DFT results

Pb5S4Se2Sn (P-3m1) was studied in GGA-PBEsol, where its cell volume V (12 atoms) equals 314.3 Å³. Within r²SCAN, LiHS (P213) is found to have a unit-cell volume (Z = 4) of 194.0 Å³.